First-principles data

Calculations on SrNiSn3 in I4mm with DFT-LDA yield a unit cell volume (Z = 2) of 231.1 Å³.
With r²SCANh, we obtain for NaLi2BeAlS4 in #4 a unit cell volume of 347.8 Å³ and a number of formula units Z of 2.
With r²SCAN+rVV10, we obtain for InSbSe in #10 a unit cell volume (Z = 4) of 353.2 Å³.
Calculations on ZnGa2GeAs4 in I-4 with r²SCAN yield a unit cell volume of 362.1 Å³ and a number of formula units Z of 2.